DFT results

According to r2SCAN with HSE06 band edges, a Cu-for-Be substitution (Cu_{Be}) in wurtzite BeSe in P63mc (remark: further charges may be stable) has a ZPL of the conduction-band-to-defect transition (initial charge state 0) of 2.78 eV, a dFC (electron capture, initial charge state 0) of 0.17 eV, a mean phonon energy ħω for electron capture at q = 0 of 59 meV, a Huang–Rhys factor (lower bound) for electron capture in the 0 charge state of 2.9, a classical electron capture barrier for charge state 0 of 9.86 eV and an emission maximum assuming radiative electron capture by a center of charge 0 of 2.60 eV.